r2SCAN+U, at the ground state's structure run on GaLiN₂Sr (C2/m) finished: estimated energy separation from the Ce³⁺ 5d state to the conduction band minimum = 0.39 eV
PBEsol, at the ground state's structure run on CsGdI4 (Pbcm) finished: estimated energy separation from the Ce³⁺ 5d state to the conduction band minimum = 0.64 eV
r2SCAN+U, at the ground state's structure run on Cs₂GdI₆Na (Fm3̄m) finished: estimated energy separation from the Ce³⁺ 5d state to the conduction band minimum = 0.58 eV